Simulation summary

Crystal & Space group & System & Functional & Remark & Result \\
\hline
monoclinic PdGeS$_3$ & C2/m & electron carriers & r2SCAN with spin–orbit coupling & - & peak τ-scaled power factor σS²/τ at 600 K 30 ×10¹⁰ W/(m K² s); peak τ-scaled power factor σS²/τ at 900 K 48 ×10¹⁰ W/(m K² s) \\
monoclinic lead titanium oxide (Pb$_2$Ti$_3$O$_8$) & C2/m & electron carriers & HSE06 with spin–orbit coupling & - & peak τ-scaled power factor σS²/τ at 300 K 6.0 ×10¹⁰ W/(m K² s); peak τ-scaled power factor σS²/τ at 600 K 17 ×10¹⁰ W/(m K² s); peak τ-scaled power factor σS²/τ at 900 K 25 ×10¹⁰ W/(m K² s) \\
rocksalt HoN & - & electron carriers & HSE06 hybrid DFT & - & peak τ-scaled power factor σS²/τ at 300 K 9.0 ×10¹⁰ W/(m K² s); peak τ-scaled power factor σS²/τ at 600 K 24 ×10¹⁰ W/(m K² s); peak τ-scaled power factor σS²/τ at 900 K 43 ×10¹⁰ W/(m K² s) \\
PbZrS3 & Pnma & electrons & HSE06 with spin–orbit coupling & - & peak τ-scaled power factor σS²/τ at 300 K 18 ×10¹⁰ W/(m K² s); peak τ-scaled power factor σS²/τ at 600 K 35 ×10¹⁰ W/(m K² s); peak τ-scaled power factor σS²/τ at 900 K 46 ×10¹⁰ W/(m K² s) \\
orthorhombic neodymium scandium oxide (NdScO$_3$) & Pnma & p-type carriers & HSE06 hybrid DFT & - & peak τ-scaled power factor σS²/τ at 300 K 19 ×10¹⁰ W/(m K² s); peak τ-scaled power factor σS²/τ at 600 K 33 ×10¹⁰ W/(m K² s); peak τ-scaled power factor σS²/τ at 900 K 35 ×10¹⁰ W/(m K² s) \\
tetragonal CuIn$_5$Se$_4$S$_4$ & P-42m & electron carriers & HSE06 with spin–orbit coupling & - & peak τ-scaled power factor σS²/τ at 300 K 1.6 ×10¹⁰ W/(m K² s); peak τ-scaled power factor σS²/τ at 600 K 4.4 ×10¹⁰ W/(m K² s); peak τ-scaled power factor σS²/τ at 900 K 7.9 ×10¹⁰ W/(m K² s) \\
ST12 Ge & - & electron carriers & HSE06 with spin–orbit coupling & - & peak τ-scaled power factor σS²/τ at 300 K 40 ×10¹⁰ W/(m K² s); peak τ-scaled power factor σS²/τ at 600 K 99 ×10¹⁰ W/(m K² s); peak τ-scaled power factor σS²/τ at 900 K 150 ×10¹⁰ W/(m K² s) \\
tetragonal ordered Mg$_{0.4}$Hg$_{0.2}$Zn$_{0.4}$Se & I-4m2 & p-type carriers & r2SCAN with spin–orbit coupling & - & peak τ-scaled power factor σS²/τ at 300 K 8.3 ×10¹⁰ W/(m K² s); peak τ-scaled power factor σS²/τ at 600 K 20 ×10¹⁰ W/(m K² s); peak τ-scaled power factor σS²/τ at 900 K 30 ×10¹⁰ W/(m K² s) \\
tetragonal barium magnesium germanide (BaMgGe) & P4/nmm & p-type carriers & HSE06 with spin–orbit coupling & - & peak τ-scaled power factor σS²/τ at 300 K 3.2 ×10¹⁰ W/(m K² s); peak τ-scaled power factor σS²/τ at 600 K 9.1 ×10¹⁰ W/(m K² s); peak τ-scaled power factor σS²/τ at 900 K 15 ×10¹⁰ W/(m K² s) \\
η-TiNi3 & P63/mmc & electrons & r2SCAN with spin–orbit coupling & The undoped crystal's own electrons and holes change the coefficient by 10 μV/K or more up to 10²¹ per cm³ at 300 K, up to 10²¹ at 600 K and up to 10²¹ at 900 K, and the second set's often at heavier doping and lower temperature too. Those values, of which some even have their sign reversed, hang on the overlap, and on giving electrons and holes the same relaxation time & peak τ-scaled power factor σS²/τ at 600 K 0.042 ×10¹⁰ W/(m K² s) \\
PtSe2 & R-3m & electrons & HSE06 with spin–orbit coupling & - & peak τ-scaled power factor σS²/τ at 300 K 29 ×10¹⁰ W/(m K² s); peak τ-scaled power factor σS²/τ at 600 K 81 ×10¹⁰ W/(m K² s); peak τ-scaled power factor σS²/τ at 900 K 140 ×10¹⁰ W/(m K² s) \\
tetragonal Ga$_2$GeTe & I-42d & p-type carriers & r2SCAN with spin–orbit coupling & The undoped crystal's own electrons and holes change the coefficient by 10 μV/K or more up to 10¹⁸ per cm³ at 900 K, and the second set's often at heavier doping and lower temperature too. Those values hang on the gap, and on giving electrons and holes the same relaxation time. r2SCAN usually makes a gap too narrow. HSE06 gives these bands a gap of 1.00 eV & largest ratio of power factor to scattering time at 300 K with a thermopower of at least 100 μV/K in magnitude 5.1 ×10¹⁰ W/(m K² s); largest ratio of power factor to scattering time at 600 K with a thermopower of at least 100 μV/K in magnitude 21 ×10¹⁰ W/(m K² s); largest ratio of power factor to scattering time at 900 K with a thermopower of at least 100 μV/K in magnitude 49 ×10¹⁰ W/(m K² s) \\
monoclinic lanthanum bismuth oxide (La$_2$BiO$_5$) & P2$_1$/c & p-type carriers & HSE06 with spin–orbit coupling & - & peak τ-scaled power factor σS²/τ at 300 K 12 ×10¹⁰ W/(m K² s); peak τ-scaled power factor σS²/τ at 600 K 18 ×10¹⁰ W/(m K² s); peak τ-scaled power factor σS²/τ at 900 K 16 ×10¹⁰ W/(m K² s) \\
monoclinic beryllium phosphide (BeP$_2$) & C2/c & electron carriers & HSE06 with spin–orbit coupling & - & peak τ-scaled power factor σS²/τ at 300 K 14 ×10¹⁰ W/(m K² s); peak τ-scaled power factor σS²/τ at 600 K 39 ×10¹⁰ W/(m K² s); peak τ-scaled power factor σS²/τ at 900 K 66 ×10¹⁰ W/(m K² s) \\
cubic calcium hafnium sulfide (Ca$_6$HfS$_8$) & Fm-3m & electron carriers & r2SCAN with spin–orbit coupling & - & peak τ-scaled power factor σS²/τ at 300 K 9.6 ×10¹⁰ W/(m K² s); peak τ-scaled power factor σS²/τ at 600 K 28 ×10¹⁰ W/(m K² s); peak τ-scaled power factor σS²/τ at 900 K 46 ×10¹⁰ W/(m K² s) \\
orthorhombic SrAg$_2$GeSe$_4$ & I222 & p-type carriers & r2SCAN with spin–orbit coupling & The undoped crystal's own electrons and holes change the coefficient by 10 μV/K or more up to 10¹⁹ per cm³ at 600 K and up to 10¹⁹ at 900 K, and the second set's often at heavier doping and lower temperature too. Those values hang on the gap, and on giving electrons and holes the same relaxation time. r2SCAN usually makes a gap too narrow. HSE06 gives these bands a gap of 0.73 eV & peak τ-scaled power factor σS²/τ at 300 K 2.7 ×10¹⁰ W/(m K² s); peak τ-scaled power factor σS²/τ at 600 K 7.6 ×10¹⁰ W/(m K² s); peak τ-scaled power factor σS²/τ at 900 K 13 ×10¹⁰ W/(m K² s) \\
BiNaRb2F6 & Fm-3m & hole carriers & r2SCAN with spin–orbit coupling & The holes are so heavy that they may hop rather than move in bands, which the calculation assumes & peak τ-scaled power factor σS²/τ at 300 K 19 ×10¹⁰ W/(m K² s); peak τ-scaled power factor σS²/τ at 600 K 21 ×10¹⁰ W/(m K² s); peak τ-scaled power factor σS²/τ at 900 K 21 ×10¹⁰ W/(m K² s) \\
LuBiO3 & C2/c & electrons & r2SCAN with spin–orbit coupling & - & peak τ-scaled power factor σS²/τ at 300 K 5.4 ×10¹⁰ W/(m K² s); peak τ-scaled power factor σS²/τ at 600 K 15 ×10¹⁰ W/(m K² s); peak τ-scaled power factor σS²/τ at 900 K 24 ×10¹⁰ W/(m K² s) \\
triclinic C$_6$H$_{12}$MgO$_{14}$P$_2$ & P-1 & p-type carriers & r2SCAN with spin–orbit coupling & The holes are so heavy that they may hop rather than move in bands, which the calculation assumes & peak τ-scaled power factor σS²/τ at 300 K 4.8 ×10¹⁰ W/(m K² s); peak τ-scaled power factor σS²/τ at 600 K 5.6 ×10¹⁰ W/(m K² s); peak τ-scaled power factor σS²/τ at 900 K 4.8 ×10¹⁰ W/(m K² s) \\
orthorhombic CsH$_2$PO$_2$ & Pnma & electron carriers & HSE06 with spin–orbit coupling & - & peak τ-scaled power factor σS²/τ at 300 K 13 ×10¹⁰ W/(m K² s); peak τ-scaled power factor σS²/τ at 600 K 31 ×10¹⁰ W/(m K² s); peak τ-scaled power factor σS²/τ at 900 K 47 ×10¹⁰ W/(m K² s) \\
RhBi2 & P21/c & electrons & r2SCAN with spin–orbit coupling & The undoped crystal's own electrons and holes change the coefficient by 10 μV/K or more up to 10²⁰ per cm³ at 300 K, up to 10²⁰ at 600 K and up to 10²¹ at 900 K, and the second set's often at heavier doping and lower temperature too. Those values, of which some even have their sign reversed, hang on the overlap, and on giving electrons and holes the same relaxation time. HSE06 gives these bands no gap & peak τ-scaled power factor σS²/τ at 300 K 14 ×10¹⁰ W/(m K² s); peak τ-scaled power factor σS²/τ at 600 K 36 ×10¹⁰ W/(m K² s); peak τ-scaled power factor σS²/τ at 900 K 41 ×10¹⁰ W/(m K² s) \\
C4H5AgN4S2 & P-1, triclinic & hole carriers & HSE06 with spin–orbit coupling & - & peak τ-scaled power factor σS²/τ at 300 K 5.3 ×10¹⁰ W/(m K² s); peak τ-scaled power factor σS²/τ at 600 K 4.6 ×10¹⁰ W/(m K² s); peak τ-scaled power factor σS²/τ at 900 K 3.9 ×10¹⁰ W/(m K² s) \\
monoclinic Li$_2$C$_2$O$_4$ & P2$_1$/c & p-type carriers & HSE06 with spin–orbit coupling & - & peak τ-scaled power factor σS²/τ at 300 K 30 ×10¹⁰ W/(m K² s); peak τ-scaled power factor σS²/τ at 600 K 35 ×10¹⁰ W/(m K² s); peak τ-scaled power factor σS²/τ at 900 K 33 ×10¹⁰ W/(m K² s) \\
tetragonal ordered BeSn$_{0.5}$Ge$_{0.5}$As$_2$ & I-4 & p-type carriers & HSE06 with spin–orbit coupling & - & largest ratio of power factor to scattering time at 300 K with a thermopower of at least 100 μV/K in magnitude 5.8 ×10¹⁰ W/(m K² s); largest ratio of power factor to scattering time at 600 K with a thermopower of at least 100 μV/K in magnitude 24 ×10¹⁰ W/(m K² s); largest ratio of power factor to scattering time at 900 K with a thermopower of at least 100 μV/K in magnitude 51 ×10¹⁰ W/(m K² s) \\
monoclinic magnesium zinc selenide (MgZn$_2$Se$_3$) & Cc & p-type carriers & r2SCAN with spin–orbit coupling & - & peak τ-scaled power factor σS²/τ at 300 K 7.8 ×10¹⁰ W/(m K² s); peak τ-scaled power factor σS²/τ at 600 K 26 ×10¹⁰ W/(m K² s); peak τ-scaled power factor σS²/τ at 900 K 46 ×10¹⁰ W/(m K² s) \\
cubic zinc aluminum selenide (ZnAl$_2$Se$_4$) & Fd-3m & p-type carriers & HSE06 with spin–orbit coupling & - & peak τ-scaled power factor σS²/τ at 300 K 38 ×10¹⁰ W/(m K² s); peak τ-scaled power factor σS²/τ at 600 K 63 ×10¹⁰ W/(m K² s); peak τ-scaled power factor σS²/τ at 900 K 76 ×10¹⁰ W/(m K² s) \\
orthorhombic Ga$_5$As$_2$PS$_3$ & Pmm2 & electron carriers & HSE06 with spin–orbit coupling & - & peak τ-scaled power factor σS²/τ at 300 K 4.9 ×10¹⁰ W/(m K² s); peak τ-scaled power factor σS²/τ at 600 K 17 ×10¹⁰ W/(m K² s); peak τ-scaled power factor σS²/τ at 900 K 40 ×10¹⁰ W/(m K² s) \\
KAuCl4 (potassium gold(III) chloride) & P21/c & conduction electrons & r2SCAN with spin–orbit coupling & - & peak τ-scaled power factor σS²/τ at 300 K 8.6 ×10¹⁰ W/(m K² s); peak τ-scaled power factor σS²/τ at 600 K 14 ×10¹⁰ W/(m K² s) \\
tetragonal AgCuHgSnTe$_4$ & I-4 & p-type carriers & r2SCAN with spin–orbit coupling & The undoped crystal's own electrons and holes change the coefficient by 10 μV/K or more up to 10²⁰ per cm³ at 300 K, up to 10²⁰ at 600 K and up to 10²⁰ at 900 K, and the second set's often at heavier doping and lower temperature too. Those values, of which some even have their sign reversed, hang on the overlap, and on giving electrons and holes the same relaxation time. r2SCAN can close a real gap. HSE06 gives these bands a gap of 0.11 eV & peak τ-scaled power factor σS²/τ at 300 K 4.6 ×10¹⁰ W/(m K² s); peak τ-scaled power factor σS²/τ at 600 K 17 ×10¹⁰ W/(m K² s); peak τ-scaled power factor σS²/τ at 900 K 33 ×10¹⁰ W/(m K² s) \\
tetragonal Ruddlesden-Popper Sr$_3$Hf$_2$O$_7$ & I4/mmm & p-type carriers & r2SCAN with spin–orbit coupling & - & peak τ-scaled power factor σS²/τ at 300 K 13 ×10¹⁰ W/(m K² s); peak τ-scaled power factor σS²/τ at 600 K 31 ×10¹⁰ W/(m K² s); peak τ-scaled power factor σS²/τ at 900 K 40 ×10¹⁰ W/(m K² s) \\
trigonal Na$_2$GeTeO$_6$ & P-31c & electron carriers & HSE06 with spin–orbit coupling & - & peak τ-scaled power factor σS²/τ at 300 K 2.9 ×10¹⁰ W/(m K² s); peak τ-scaled power factor σS²/τ at 600 K 8.1 ×10¹⁰ W/(m K² s); peak τ-scaled power factor σS²/τ at 900 K 14 ×10¹⁰ W/(m K² s) \\
tetragonal ordered CaGe$_{0.5}$Si$_{0.5}$N$_2$ & I-4 & electron carriers & HSE06 with spin–orbit coupling & - & peak τ-scaled power factor σS²/τ at 300 K 16 ×10¹⁰ W/(m K² s); peak τ-scaled power factor σS²/τ at 600 K 30 ×10¹⁰ W/(m K² s); peak τ-scaled power factor σS²/τ at 900 K 39 ×10¹⁰ W/(m K² s) \\